According to PBEsol+DMFT at 600 K with a fixed double counting, NiIrSi (F-43m) has a magnetic-ion contribution to the states at the poorer edge of the DMFT gap (0 if there is no gap or a wide band sets it) of 0.00 %.